compound	symmetry	theory	result
La3Al4	Immm, no. 71	r²SCAN	unscreened plasma energy of free electrons 2.08 eV; least unscreened plasma energy over polarisations 1.51 eV; lowest plasmon 12.00 eV; sunlight absorbed by an opaque piece 46 %; daylight through a 10 nm film 25 %; width of hyperbolic range 0.00 eV
LaHfNi2Si2	P-3m1, no. 164	r²SCAN	unscreened plasma energy of free electrons 3.54 eV; least unscreened plasma energy over polarisations 3.36 eV; lowest plasmon 15.39 eV; sunlight absorbed by an opaque piece 52 %; daylight through a 10 nm film 31 %; width of hyperbolic range 0.00 eV
Lu4AsS3	I4/mmm, no. 139	r²SCAN	unscreened plasma energy of free electrons 6.12 eV; least unscreened plasma energy over polarisations 5.79 eV; lowest plasmon 2.35 eV; width of clear window above plasmon 0.00 eV; plasmonic quality −ε1/ε2 at 633 nm 2.4; sunlight absorbed by an opaque piece 33 %
ordered BaIn1.5Ga2.5	P-4m2, no. 115	r²SCAN	unscreened plasma energy of free electrons 4.25 eV; least unscreened plasma energy over polarisations 2.60 eV; lowest plasmon 11.29 eV; plasmonic quality −ε1/ε2 at 633 nm 0.06; sunlight absorbed by an opaque piece 37 %; daylight through a 10 nm film 18 %
Fe2Zn	I41/amd, no. 141	r²SCAN	unscreened plasma energy of free electrons 4.86 eV; least unscreened plasma energy over polarisations 4.29 eV; lowest plasmon 15.87 eV; plasmonic quality −ε1/ε2 at 633 nm 0.41; sunlight absorbed by an opaque piece 34 %; daylight through a 10 nm film 25 %
Cu10Zn	C2/m	r²SCAN	unscreened plasma energy of free electrons 8.84 eV; least unscreened plasma energy over polarisations 8.71 eV; lowest plasmon 10.44 eV; plasmonic quality −ε1/ε2 at 633 nm 1.8; sunlight absorbed by an opaque piece 18 %; daylight through a 10 nm film 43 %
erbium disilicide (ErSi2)	Cmcm, no. 63	r²SCAN	unscreened plasma energy of free electrons 5.20 eV; least unscreened plasma energy over polarisations 2.77 eV; lowest plasmon 16.32 eV; sunlight absorbed by an opaque piece 43 %; daylight through a 10 nm film 32 %; width of hyperbolic range 0.00 eV
LaZn3Ga	I4mm	r²SCAN	unscreened plasma energy of free electrons 5.38 eV; least unscreened plasma energy over polarisations 5.30 eV; lowest plasmon 12.99 eV; sunlight absorbed by an opaque piece 40 %; daylight through a 10 nm film 22 %; width of hyperbolic range 0.00 eV
Y6Ni2Ga	Immm, no. 71	r²SCAN	unscreened plasma energy of free electrons 1.68 eV; least unscreened plasma energy over polarisations 1.51 eV; lowest plasmon 12.89 eV; plasmonic quality −ε1/ε2 at 633 nm 0.24; sunlight absorbed by an opaque piece 43 %; daylight through a 10 nm film 28 %
MgIr2In4	R-3m, no. 166	r²SCAN	unscreened plasma energy of free electrons 4.85 eV; least unscreened plasma energy over polarisations 3.85 eV; lowest plasmon 13.25 eV; plasmonic quality −ε1/ε2 at 633 nm 0.51; sunlight absorbed by an opaque piece 36 %; daylight through a 10 nm film 29 %
Sc2NiIrIn4	Amm2, no. 38	r²SCAN	unscreened plasma energy of free electrons 3.81 eV; least unscreened plasma energy over polarisations 3.39 eV; lowest plasmon 12.94 eV; sunlight absorbed by an opaque piece 44 %; daylight through a 10 nm film 25 %; width of hyperbolic range 0.00 eV
RhAu2Zn	P4/mmm, no. 123	r²SCAN	unscreened plasma energy of free electrons 5.59 eV; least unscreened plasma energy over polarisations 5.32 eV; plasmonic quality −ε1/ε2 at 633 nm 0.07; sunlight absorbed by an opaque piece 39 %; daylight through a 10 nm film 27 %; width of hyperbolic range 0.00 eV
Y3Ag5Zn6	Immm	r²SCAN	unscreened plasma energy of free electrons 4.12 eV; least unscreened plasma energy over polarisations 3.29 eV; lowest plasmon 11.62 eV; plasmonic quality −ε1/ε2 at 633 nm 0.91; sunlight absorbed by an opaque piece 30 %; daylight through a 10 nm film 33 %
MgAgGa2	P4/mmm	r²SCAN	unscreened plasma energy of free electrons 9.59 eV; least unscreened plasma energy over polarisations 8.58 eV; lowest plasmon 13.37 eV; plasmonic quality −ε1/ε2 at 633 nm 0.97; sunlight absorbed by an opaque piece 18 %; daylight through a 10 nm film 16 %
Ti5Ir4Cu	P4/mmm, no. 123	r²SCAN	unscreened plasma energy of free electrons 4.71 eV; least unscreened plasma energy over polarisations 2.20 eV; lowest plasmon 12.69 eV; sunlight absorbed by an opaque piece 42 %; daylight through a 10 nm film 30 %; width of hyperbolic range 0.00 eV
ScRuZn	Imma, no. 74	r²SCAN	unscreened plasma energy of free electrons 4.35 eV; least unscreened plasma energy over polarisations 4.22 eV; lowest plasmon 15.33 eV; plasmonic quality −ε1/ε2 at 633 nm 0.24; sunlight absorbed by an opaque piece 38 %; daylight through a 10 nm film 22 %
HfPd6Au	P4/mmm, no. 123	r²SCAN	unscreened plasma energy of free electrons 4.70 eV; least unscreened plasma energy over polarisations 4.30 eV; lowest plasmon 9.03 eV; sunlight absorbed by an opaque piece 40 %; daylight through a 10 nm film 17 %; width of hyperbolic range 0.00 eV
ordered Ta0.5Nb0.5	Fd-3m, no. 227	r²SCAN	unscreened plasma energy of free electrons 8.87 eV; lowest plasmon 10.11 eV; plasmonic quality −ε1/ε2 at 633 nm 0.16; sunlight absorbed by an opaque piece 32 %; daylight through a 10 nm film 32 %; mean interband ε2 from 800 to 2500 nm 7.1
Ca2Pd4Ge3Sb	P-4m2, no. 115	r²SCAN	unscreened plasma energy of free electrons 4.80 eV; least unscreened plasma energy over polarisations 2.61 eV; lowest plasmon 12.66 eV; plasmonic quality −ε1/ε2 at 633 nm 0.87; sunlight absorbed by an opaque piece 34 %; daylight through a 10 nm film 41 %
BaCaSn3	P42/mmc, no. 131	r²SCAN	unscreened plasma energy of free electrons 3.21 eV; least unscreened plasma energy over polarisations 2.93 eV; lowest plasmon 10.57 eV; plasmonic quality −ε1/ε2 at 633 nm 0.08; sunlight absorbed by an opaque piece 48 %; daylight through a 10 nm film 29 %
Ca3ZnGa2	P4/mmm, no. 123	r²SCAN	unscreened plasma energy of free electrons 6.08 eV; lowest plasmon 11.69 eV; plasmonic quality −ε1/ε2 at 633 nm 0.92; sunlight absorbed by an opaque piece 30 %; daylight through a 10 nm film 40 %; width of hyperbolic range 0.00 eV
SrMgPdSi2	I-4m2, no. 119	r²SCAN	unscreened plasma energy of free electrons 4.40 eV; least unscreened plasma energy over polarisations 4.31 eV; lowest plasmon 14.20 eV; sunlight absorbed by an opaque piece 50 %; daylight through a 10 nm film 36 %; width of hyperbolic range 0.00 eV
scandium diiodide (ScI2)	P63mc, no. 186	r2SCAN+rVV10	unscreened plasma energy of free electrons 2.81 eV; least unscreened plasma energy over polarisations 0.49 eV; lowest plasmon 1.65 eV; width of clear window above plasmon 1.53 eV; sunlight absorbed by an opaque piece 69 %; daylight through a 10 nm film 94 %
La5In	P-62m, no. 189	r²SCAN	unscreened plasma energy of free electrons 2.63 eV; lowest plasmon 9.83 eV; plasmonic quality −ε1/ε2 at 633 nm 0.48; sunlight absorbed by an opaque piece 29 %; daylight through a 10 nm film 18 %; width of hyperbolic range 0.00 eV